1. Zr5BN4 (space group I4/m): DFT (r2SCAN) unit cell volume (Z = 2) 250.8 Å³, volume per atom 12.54 Å³
2. KGaS2 (space group I4/mcm): DFT (PBEsol) unit cell volume (16 atoms) 360.5 Å³, volume per atom 22.53 Å³
3. Zn2SeO (space group P3m1): MACE-MPA-0 (machine-learned potential) unit cell volume 141.6 Å³, number of formula units Z 2
4. Ni3P (space group Pnma): r2SCAN+rVV10 unit cell volume 172.0 Å³, number of formula units Z 4
5. Zn3TlFeO6 (space group R3m): DFT (r2SCAN) (remark: doubtful) unit cell volume (hexagonal axes) 407.0 Å³, number of formula units Z 3
6. SrO (space group P4/nmm): DFT (r2SCAN) unit cell volume 66.72 Å³, number of formula units Z 2
7. In2SnTe2 (space group R-3m): r2SCAN+rVV10 unit cell volume (hexagonal axes, 15 atoms) 465.6 Å³
8. Mg3Y2La (space group P4/mmm): rMS-RPBEl unit cell volume 175.8 Å³, number of formula units Z 1
9. Pt3Au2CuSn6 (space group P-3m1): revPBE unit cell volume 264.4 Å³, number of formula units Z 1
10. InAl2NAs2 (space group P3m1): DFT (PBEsol) unit cell volume 238.9 Å³, number of atoms in the cell 12, volume per atom 19.91 Å³
11. Mn2CoGaN (space group P4/mmm): DFT (PBE) unit cell volume (Z = 1) 53.64 Å³
12. RbBiF6 (space group R-3): DFT (r2SCAN) unit cell volume (hexagonal axes, 24 atoms) 630.7 Å³
13. Nb3MoC4 (space group R-3m): DFT (PBEsol) unit cell volume (hexagonal axes, Z = 3) 258.9 Å³, volume per atom 10.79 Å³
14. Mg4Bi2Se (space group P4/mmm): DFT-LDA unit cell volume 189.1 Å³, number of formula units Z 1
15. La5PbSi2O (space group P4/ncc): DFT (r2SCAN) unit cell volume (Z = 4) 1034 Å³
16. Co2PI (space group P-6m2): DFT (PBE) unit cell volume 63.94 Å³, number of formula units Z 1